HSE06+SOC run on ordered GeTe0.75Se0.25 in R3m, rhombohedral, p-type conduction finished: Seebeck coefficient at 900 K (doping 1e+18 per cm³) = 154 μV/K, Seebeck coefficient at 900 K (doping 1e+19 per cm³) = 306 μV/K, Seebeck coefficient at 900 K (doping 1e+20 per cm³) = 254 μV/K, Seebeck coefficient at 900 K (doping 1e+21 per cm³) = 87 μV/K
r²SCAN+SOC run on alpha-SnS, p-type conduction (remark: The undoped crystal's own electrons and holes change the coefficient by 10 μV/K or more up to 10¹⁸ per cm³ at 600 K and up to 10¹⁹ at 900 K, and the second set's often at heavier doping and lower temperature too. Those values hang on the gap, and on giving electrons and holes the same relaxation time. r2SCAN usually makes a gap too narrow. HSE06 gives these bands a gap of 0.66 eV) finished: Seebeck coefficient at 900 K (doping 1e+18 per cm³) = 57 μV/K, Seebeck coefficient at 900 K (doping 1e+19 per cm³) = 325 μV/K, Seebeck coefficient at 900 K (doping 1e+20 per cm³) = 191 μV/K, Seebeck coefficient at 900 K (doping 1e+21 per cm³) = 64 μV/K
r²SCAN+SOC run on BaTi4O9 in Pmmn, orthorhombic, electrons as charge carriers finished: Seebeck coefficient at 900 K (doping 1e+18 per cm³) = -779 μV/K, Seebeck coefficient at 900 K (doping 1e+19 per cm³) = -580 μV/K, Seebeck coefficient at 900 K (doping 1e+20 per cm³) = -383 μV/K, Seebeck coefficient at 900 K (doping 1e+21 per cm³) = -196 μV/K
r²SCAN+SOC run on Cs2PtC2 in P-3m1, electrons (remark: The undoped crystal's own electrons and holes change the coefficient by 10 μV/K or more up to 10¹⁸ per cm³ at 900 K, and the second set's often at heavier doping and lower temperature too. Those values hang on the gap, and on giving electrons and holes the same relaxation time. r2SCAN usually makes a gap too narrow. HSE06 gives these bands a gap of 1.53 eV) finished: Seebeck coefficient at 900 K (doping 1e+18 per cm³) = -420 μV/K, Seebeck coefficient at 900 K (doping 1e+19 per cm³) = -436 μV/K, Seebeck coefficient at 900 K (doping 1e+20 per cm³) = -259 μV/K, Seebeck coefficient at 900 K (doping 1e+21 per cm³) = -117 μV/K